We ran DFT-r2SCAN on MnWF6 (#148) and found that its net magnetic moment is 3.00 μB/formula unit.
We ran DFT-r2SCAN on MnCo3H (I4mm) and found that its net magnetic moment is 8.52 μB/formula unit.
We ran DFT-r2SCAN on V3O7 (Cm) and found that its net magnetic moment is 0.02 μB/formula unit.
When Mg2In3MnS8 (#166) is calculated with DFT-r2SCAN (remark: another spin order may be lower), the net magnetic moment is 4.00 μB/formula unit.
We ran DFT-r2SCAN on Zr3Sn8O22 (#4) and found that its net magnetic moment is 0.00 μB/formula unit.
When TaMo3N6 (#193) is calculated with DFT-r2SCAN, the net magnetic moment is 0.00 μB/formula unit.
When CrIrGa (#156) is calculated with DFT-HSE06 (remark: another spin order may be lower), the net magnetic moment is 3.37 μB/formula unit.
When Cs3BiSe3 (P213) is calculated with HSEsol, the net magnetic moment is 0.00 μB/formula unit.
When MnFeCo2 (#123) is calculated with DFT-r2SCAN, the net magnetic moment is 9.23 μB/formula unit.
When Mg2Mo3O8 (#156) is calculated with DFT-r2SCAN, the net magnetic moment is 0.00 μB/formula unit.
We ran rev-vdW-DF2 on SiTe (#36) and found that its net magnetic moment is 0.00 μB/formula unit.
When V9O22 (P21/m) is calculated with DFT-r2SCAN (remark: the magnetic order is undecided), the net magnetic moment is 1.00 μB/formula unit.
When Cs2HfS3 (#63) is calculated with DFT-r2SCAN, the net magnetic moment is 0.00 μB/formula unit.
We ran DFT-PBE on Ir3Be4B (#65) and found that its net magnetic moment is 0.00 μB/formula unit.
When LiHoO2 (#166) is calculated with DFT-PBEsol (remark: other calculations of this phase find no net moment), the net magnetic moment is 4.0 μB/formula unit.
When CsGaOCl2 (#57) is calculated with DFT-HSE06, the net magnetic moment is 0.00 μB/formula unit.
We ran DFT-HSE06 on SrMnSn3 (#221) (remark: not the ground state) and found that its net magnetic moment is 0.00 μB/formula unit.
We ran r2SCAN+rVV10 on Nd2SbTe3 (#49) (remark: 4f moments left out) and found that its net magnetic moment is 0.00 μB/formula unit.
We ran DFT-r2SCAN on BaCu4Ge2 (#166) and found that its net magnetic moment is 0.00 μB/formula unit.
When YAgCr2O8 (I-4) is calculated with r2SCAN+U, the net magnetic moment is 0.00 μB/formula unit.
We ran HSE06+D3 on MgGa2Se4 (#166) and found that its net magnetic moment is 0.00 μB/formula unit.
When NaCuCoSe2 (#156) is calculated with DFT-r2SCAN, the net magnetic moment is 0.00 μB/formula unit.
We ran r2SCAN+rVV10 on Ca3La2Ni7 (#164) and found that its net magnetic moment is 0.00 μB/formula unit.
When LaMnPt (#62) is calculated with DFT-PBEsol, the net magnetic moment is 0.00 μB/formula unit.